First-principles data

Formula; Symmetry; Theory; Result
BN; P-6m2; LDA; "volume of the conventional unit cell 33.62 Å³; number of formula units Z 2"
ordered In0.4Ga0.6As; C2, no. 5; PBEsol; "unit cell volume 498.1 Å³; number of atoms in the cell 20"
AlBN2; P3m1; SCAN+rVV10; unit cell volume (Z = 1) 32.64 Å³
La2Pt5Al3; Ibam, no. 72; r2SCAN; cell volume V (40 atoms) 779.6 Å³
HfTiS4; P-3m1; rev-vdW-DF2; "volume of the conventional unit cell 123.8 Å³; number of formula units Z 1; volume per atom 20.64 Å³"
Ag2SbAlSe4; I-4, no. 82; PBEsol; "cell volume (16 atoms) 430.6 Å³; volume per atom 26.91 Å³"
MgTiRhAl; F-43m, no. 216; PBEsol; "unit cell volume 238.6 Å³; number of atoms in the cell 16"
MoCrN; P4/nmm; PBEsol; cell volume (6 atoms) 62.31 Å³
AgCdSb2Se3S2; R3m, no. 160; r2SCAN+rVV10; "unit-cell volume (hexagonal axes) 695.0 Å³; number of formula units Z 3"
Pb4GeS2Se3; R-3m, no. 166; PET-OMat-S (machine-learned potential); "volume of the unit cell (hexagonal axes) 819.6 Å³; number of atoms in the cell 30"
K6MnF12; R-3, no. 148; r2SCAN+U; cell volume V (hexagonal axes, 57 atoms) 1049 Å³
Zr2GaBi3; P-4m2, no. 115; r2SCAN; volume of the unit cell (Z = 1) 146.8 Å³
W2CrMoO12; Cm, no. 8; r2SCAN+rVV10; volume of the unit cell (32 atoms) 385.5 Å³
CrV2S4; C2/m, no. 12; revTPSS; "cell volume V (14 atoms) 210.0 Å³; volume per atom 15.00 Å³"
SrCuP; P-6m2; PET-OMat-S (machine-learned potential); "unit-cell volume 63.04 Å³; number of atoms in the cell 3"
Mn2Ni4Zn; P2/m, no. 10; r2SCAN; cell volume V (Z = 4) 327.0 Å³
Pb2SnSe2Te; P3m1, no. 156; LDA; "volume of the conventional unit cell 169.8 Å³; number of atoms in the cell 6"
GeSi2; P-3m1, no. 164; MACE-MPA-0 (machine-learned potential); cell volume (Z = 2) 127.9 Å³
Fe5Al3; Im-3m, no. 229; r2SCAN; "unit cell volume 199.6 Å³; number of atoms in the cell 16"
Ag2Ni2Mn3FePd2(PO4)6; C2, no. 5; r2SCAN+U; "unit cell volume (80 atoms) 918.4 Å³; volume per atom 11.48 Å³"
RbInS2; C2/c, no. 15; vdW-DF-cx; "unit-cell volume 1890 Å³; number of atoms in the cell 64; volume per atom 29.53 Å³"
Al4BP5; R3m, no. 160; PET-MAD-S 1.6 (machine-learned potential); cell volume V (hexagonal axes, Z = 3) 563.9 Å³
Cs2KInF4; Cm, no. 8; r2SCAN; "unit-cell volume 398.5 Å³; number of atoms in the cell 16"
KMoPO5Cl; P4/nmm, no. 129; PBEsol; "unit-cell volume 304.2 Å³; number of atoms in the cell 18"